Formula & Space group & Functional & B$_{0}$ [GPa] \\
\hline
Zr3O & Cmc21 & PBEsol & 140 \\